First-principles data

Formula & Symmetry & Functional & Result \\
\hline
tetragonal O2SeY2 & I4/mmm, #139 & r2SCAN+rVV10 & conventional cell volume 174.2 Å³; number of atoms in the cell 10 \\
cubic Br6Cs2U & Fm-3m, #225 & r2SCAN+U & unit cell volume (Z = 4) 1415 Å³ \\
Tl4InBr3I2 & C2/m & DFT-r2SCAN & unit cell volume (20 atoms) 796.1 Å³ \\
cubic Be32OSe31 & P-43m, #215 & DFT-r2SCAN & volume of the conventional unit cell 1078 Å³; number of formula units Z 1 \\
PbTiO3 & Cc & DFT-r2SCAN & unit-cell volume 596.4 Å³; number of formula units Z 8; volume per atom 14.91 Å³ \\
trigonal Ga4SSe3 & P3m1, #156 & r2SCAN+D4 & unit-cell volume 190.6 Å³; number of formula units Z 1 \\
monoclinic CaNiSi2 & C2/m, #12 & DFT-HSE06 & volume of the unit cell (8 atoms) 139.7 Å³ \\
HfZrO4 & P21/c & DFT-PBEsol & unit-cell volume 150.4 Å³; number of atoms in the cell 12 \\
Sb & Pm-3m & DFT (LDA) & unit cell volume 28.88 Å³; number of atoms in the cell 1 \\
hexagonal Be2Ru & P6_3/mmc, #194 & PET-OMat-S (machine-learned potential) & unit-cell volume (12 atoms) 114.6 Å³; volume per atom 9.551 Å³ \\
cubic MoTaW2 & Fm-3m, #225 & PET-OMAD-S (machine-learned potential) & volume of the unit cell (16 atoms) 256.0 Å³ \\
Mn7O12 & P-1 & r2SCAN+U & conventional cell volume (19 atoms) 207.3 Å³ \\